DFT results

Q: What does r²SCAN+rVV10 give for rhombohedral CuAlO2(01-12) covered by Ni3Se2(10-11)?
A: The shortest distance across is 2.16 Å and the interface dipole is 0.390 eV.

Q: What does r²SCAN+rVV10 give for a-GeAsTe (atomic ratio Ge:As:Te = 24:20:56) (remark: a learned potential made the glass; this method failed its lab check; its conductivities tend to be low)?
A: The Allen-Feldman thermal conductivity (100 K) is 0.120 W/(m K), the Allen-Feldman thermal conductivity (150 K) is 0.124 W/(m K), the Allen-Feldman thermal conductivity (200 K) is 0.126 W/(m K), the Allen-Feldman thermal conductivity (250 K) is 0.127 W/(m K), the Allen-Feldman thermal conductivity (400 K) is 0.128 W/(m K) and the Allen-Feldman thermal conductivity (500 K) is 0.128 W/(m K).

Q: What does r²SCAN with HSE06 band edges give for Y-site Mg in orthorhombic perovskite CoYO3 (remark: further charges may be stable)?
A: The transition level above valence band (0/-1) is 0.32 eV and the transition level below conduction band (0/-1) is 2.85 eV.

Q: What does r2SCAN give for the Sr-Rh-Zn compound Sr2Rh3Zn in R-3m, no. 166?
A: The electrons per atom (filled shells, Rh 4d) is 8.7, the band centre from the Fermi level (filled shells, Rh 4d) is -1.73 eV, the electrons per atom (filled shells, Zn 3d) is 10 and the band centre from the Fermi level (filled shells, Zn 3d) is -7.05 eV.

Task: estimate the r²SCAN + spin-orbit coupling result for electrons as charge carriers in hafnium iridium boride Hf3Ir5B2 in P4/mbm, no. 127 (remark: The undoped crystal's own electrons and holes change the coefficient by 10 μV/K or more up to 10²¹ per cm³ at 300 K, up to 10²¹ at 600 K and up to 10²¹ at 900 K, and the second set's often at heavier doping and lower temperature too. Those values hang on the overlap, and on giving electrons and holes the same relaxation time. r2SCAN can close a real gap. HSE06 gives these bands no gap).
Answer: Seebeck coefficient at 300 K (doping 1e+18 per cm³) 0 μV/K, Seebeck coefficient at 300 K (doping 1e+19 per cm³) 0 μV/K, Seebeck coefficient at 300 K (doping 1e+20 per cm³) 0 μV/K and Seebeck coefficient at 300 K (doping 1e+21 per cm³) 0 μV/K

Task: estimate the r2SCAN result for the strontium calcium copper oxide SrCaCuO3 in C2/m, no. 12.
Answer: electron mass (along b) 0.78 m_e, electron mass (at 4° from the normal to the bc plane) 3.7 m_e and electron mass (at 4° from c) 38 m_e

Q: What does r²SCAN+U, scaled to measurement give for HfSc2MgCa2O8 in P21/c, no. 14 (ion: Mn2+) (remark: relaxed in a mixed state, so perhaps too high)?
A: The energy of Mn²⁺'s emission from r2SCAN+U is 1.89 eV.

Task: estimate the HSE06 result for a (110)-oriented surface of LaOS in Cmce, no. 64 (outermost layer La, subsurface S, from the bulk band edges).
Answer: surface ionization energy 3.67 eV

Task: estimate the r2SCAN result for MnSiON in Pca21.
Answer: magnetic moment 0.00 μB per atom

Task: estimate the HSE06 result for TiAs2O5 in P21, no. 4.
Answer: calculated least direct gap 4.88 eV, calculated band gap with spin-orbit coupling 4.76 eV, density 2.94 g/cm³ and energy above competing phases 35 meV/atom

Q: What does r²SCAN+rVV10 with HSE06 band edges give for the Ca5P3O12F(11-20)/Ca3BN3(100) interface?
A: The valence offset (film less substrate) is -4.63 eV and the conduction offset (film less substrate) is 1.63 eV.

Q: What does HSE06 give for the radium cerium oxide RaCeO3 in Imma, no. 74?
A: The calculated band gap is 4.09 eV.

Q: What does r2SCAN give for orthorhombic SnSe in Pnma, no. 62?
A: The Frohlich binding (hole) is 11 meV and the Frohlich binding (electron) is 9 meV.

Task: estimate the r²SCAN+U result for Fe2Ti3W(PO4)6 in P1.
Answer: bulk over shear modulus 2.95, longitudinal sound speed 7.20 km/s, transverse sound speed 3.48 km/s, mean sound speed 3.91 km/s, Debye temperature 502 K and minimum lattice thermal conductivity 1.5 W/(m K)

Task: estimate the r2SCAN result for the Ca-Co-Ni compound CaCoNi in Imma, no. 74.
Answer: magnetic moment 0.58 μB per atom

Task: estimate the rev-vdW-DF2 result for a neutral Al vacancy (12-fold site) in ScCoAl5 in P4/mmm (28-atom cell, from the pure elements) (remark: doubtful: it includes the strain energy of another functional's geometry).
Answer: formation energy 1.86 eV

Task: estimate the r2SCAN result for the lanthanum palladium gallium germanide La2Pd3Ga4Ge in P-4m2, no. 115.
Answer: density 7.97 g/cm³

Task: estimate the r²SCAN+rVV10 shifted to the HSE06 gap result for the rubidium lanthanum promethium telluride Rb3LaPm2Te6 in C2/m, no. 12 (remark: 4f levels left out).
Answer: calculated onset above band gap 0.67 eV, onset of direct absorption at 10 per μm 2.82 eV, direct absorption at 589 nm 0.00 per μm and efficiency of an ideal solar cell 0.5 μm thick by direct absorption 6.5 %

Q: What does r2SCAN give for the strontium copper rhodium oxide Sr2CuRhO6 in I4/m, no. 87?
A: The unscreened plasma energy of free electrons is 2.01 eV, the least unscreened plasma energy over polarisations is 1.71 eV, the lowest plasmon is 4.90 eV, the width of clear window above plasmon is 0.00 eV, the plasmonic quality −ε1/ε2 at 633 nm is 0.10 and the sunlight absorbed by an opaque piece is 62 %.

Q: What does r2SCAN give for BaSrCu2O4 in Amm2 (remark: without LO-TO splitting)?
A: The highest zone-center phonon is 591 cm⁻¹.

Task: estimate the r²SCAN+rVV10 result for AlSiAsS in P3m1.
Answer: formation energy -0.56 eV per atom

Q: What does r²SCAN+rVV10 give for ordered CdTe0.75S0.25 in Pmm2, no. 25?
A: The volume is 31.9 Å³ per atom.

Task: estimate the r2SCAN result for Sc4W2In3C3 in C2/c.
Answer: states at the Fermi level 0.31 per eV per atom

Q: What does r²SCAN+rVV10 give for the thallium yttrium tin bromide TlYSnBr6 in P-31c, no. 163?
A: The field gradient Vzz (Tl) is 1.50 ×10²¹ V/m², the field gradient's asymmetry (Tl) is 0.00, the field gradient Vzz (Y) is -0.119 ×10²¹ V/m², the field gradient's asymmetry (Y) is 0.00, the field gradient Vzz (Sn) is 0.80 ×10²¹ V/m² and the field gradient's asymmetry (Sn) is 0.00.

Q: What does r2SCAN give for the Ti-Pd-Pt compound TiPd2Pt9 in P4/mmm, no. 123?
A: The elastic constant (C11) is 331 GPa, the elastic constant (C12) is 216 GPa, the elastic constant (C13) is 206 GPa, the elastic constant (C33) is 336 GPa, the elastic constant (C44) is 88.9 GPa and the elastic constant (C66) is 106 GPa.

Task: estimate the HSE06 result for the Ca-Co compound Ca4Co in Pm-3m, no. 221.
Answer: density of states within about 0.2 eV of the Fermi level 0.621 states/eV per atom, shear modulus (Hill average) 16.26 GPa, Young's modulus (Hill average) 40.46 GPa, elastic constant C11 51.67 GPa, elastic constant C12 13.64 GPa and elastic constant C44 14.65 GPa

Q: What does r²SCAN+rVV10 with HSE06 band edges give for the BaNiF6(11-20)/CsCuO(110) interface?
A: The valence offset (film less substrate) is -3.15 eV and the conduction offset (film less substrate) is -1.36 eV.

Task: estimate the r²SCAN+U+rVV10 result for Ag2MnBr6 in Pnnm.
Answer: formation energy -0.59 eV per atom

Task: estimate the r2SCAN result for the palladium hydride Pd4H in Pm-3m, no. 221 (remark: with most of the surface rearranged).
Answer: share of the equilibrium shape on {001} 5.5 %

Q: What does r²SCAN+rVV10 give for BaF2(110) covered by Y3Al5O12(110)?
A: The shortest distance across is 1.78 Å.

Task: estimate the r2SCAN result for BaAu6Sb2 in P4/mmm.
Answer: unscreened plasma energy of free electrons 4.61 eV, least unscreened plasma energy over polarisations 4.28 eV, lowest plasmon 10.64 eV, plasmonic quality −ε1/ε2 at 633 nm 0.01, sunlight absorbed by an opaque piece 41 % and daylight through a 10 nm film 28 %

Q: What does r²SCAN+rVV10 give for the La-Bi compound La3Bi7 in Cmmm, no. 65?
A: The formation energy is -0.74 eV per atom.